- monoclinic CH₅N₇O₃ (C2/c): r2SCAN+rVV10 hull distance 483 meV atom⁻¹, cohesive energy 3.98 eV/atom, theoretical density 1.85 g cm⁻³
- triclinic C₁₅H₁₄O₄ (P1̄): r2SCAN+rVV10 hull distance 164 meV atom⁻¹, cohesive energy 5.12 eV/atom, theoretical density 1.39 g cm⁻³
- triclinic HgTlF₆ (P1̄): r2SCAN+rVV10 hull distance 86 meV atom⁻¹, cohesive energy 2.66 eV/atom, theoretical density 7.16 g cm⁻³, formation energy with SOC -1.593 eV/atom
- triclinic Mo₂NCl₇ (P1̄): r2SCAN+U+rVV10 hull distance 229 meV atom⁻¹, theoretical density 2.93 g cm⁻³
- monoclinic CrNa₂SbTe₄ (P2/m): r2SCAN+rVV10 hull distance 37 meV atom⁻¹, cohesive energy 2.96 eV/atom, theoretical density 5.30 g cm⁻³, formation energy with SOC -0.597 eV/atom
- monoclinic Pd₃AgCl₈ (C2/m): r2SCAN+rVV10 hull distance 56 meV atom⁻¹, cohesive energy 2.89 eV/atom, theoretical density 4.23 g cm⁻³
- C15H13N3O5SZn (P-1): r2SCAN+rVV10 hull distance 208 meV atom⁻¹, cohesive energy 5.05 eV/atom, theoretical density 1.92 g cm⁻³
- trigonal RhAgRb₂Br₆ (P3̄m1): r2SCAN+rVV10 hull distance 19 meV atom⁻¹, cohesive energy 3.07 eV/atom, theoretical density 4.67 g cm⁻³
- CaCdSnF6 (P312): r²SCAN hull distance 127 meV atom⁻¹, cohesive energy 4.22 eV/atom, theoretical density 4.36 g cm⁻³, formation energy with SOC -2.920 eV/atom
- triclinic C₁₅H₁₃Br₂MnN₃ (P1̄): r2SCAN+rVV10 hull distance 176 meV atom⁻¹, cohesive energy 5.03 eV/atom, theoretical density 1.99 g cm⁻³
- monoclinic MoLiKO₄ (Cc): r²SCAN hull distance 0.0 meV atom⁻¹, cohesive energy 5.08 eV/atom, theoretical density 2.89 g cm⁻³
- RbBaCl3 (R3c): r2SCAN+rVV10 hull distance 88 meV atom⁻¹, cohesive energy 4.04 eV/atom, theoretical density 2.89 g cm⁻³
- C14H10O2N2Cl2 (P-1): r2SCAN+rVV10 hull distance 313 meV atom⁻¹, cohesive energy 5.12 eV/atom, theoretical density 1.62 g cm⁻³
- triclinic Co₃Ca₅Si₄O₁₆ (P1̄): r2SCAN+U hull distance 0.0 meV atom⁻¹, theoretical density 3.51 g cm⁻³
- rhombohedral PrHBr₂ (R3m): r2SCAN+rVV10 (remark: 4f levels left out) hull distance 0.0 meV atom⁻¹, theoretical density 5.10 g cm⁻³
- orthorhombic TiPbLi₂O₄ (Pmn2₁): r²SCAN hull distance 79 meV atom⁻¹, cohesive energy 5.14 eV/atom, theoretical density 5.32 g cm⁻³, formation energy with SOC -2.350 eV/atom
- rhombohedral UCe₃Rb₄Se₈ (R3̄m): r2SCAN+rVV10 hull distance 0.0 meV atom⁻¹, cohesive energy 4.67 eV/atom, theoretical density 5.17 g cm⁻³, formation energy with SOC -1.907 eV/atom
- trigonal DyCsGeBr₆ (P312): r2SCAN+rVV10 (remark: 4f levels left out) hull distance 46 meV atom⁻¹, theoretical density 3.95 g cm⁻³
- tetragonal PtCa₂N₂ (I4/mmm): r²SCAN hull distance 0.0 meV atom⁻¹, cohesive energy 4.75 eV/atom, theoretical density 6.27 g cm⁻³, formation energy with SOC -0.852 eV/atom
- trigonal Cu₂TmGdO₄ (P3̄m1): r²SCAN (remark: 4f levels left out) hull distance 33 meV atom⁻¹, theoretical density 7.03 g cm⁻³, net magnetic moment excluding Tm 4f moments 0.00 μB per formula unit
- triclinic Ga₂FeSeS₃ (P1): r²SCAN hull distance 15 meV atom⁻¹, cohesive energy 3.81 eV/atom, theoretical density 4.00 g cm⁻³
- trigonal SnYRbCl₆ (P312): r2SCAN+rVV10 hull distance 53 meV atom⁻¹, cohesive energy 3.95 eV/atom, theoretical density 2.81 g cm⁻³, formation energy with SOC -2.107 eV/atom
- trigonal Zr₃IBr₇ (P3m1): r2SCAN+rVV10 hull distance 0.0 meV atom⁻¹, cohesive energy 4.23 eV/atom, theoretical density 4.81 g cm⁻³, formation energy with SOC -1.516 eV/atom
- LiCdRuF6 (P-31c): r²SCAN hull distance 30 meV atom⁻¹, cohesive energy 3.94 eV/atom, theoretical density 4.97 g cm⁻³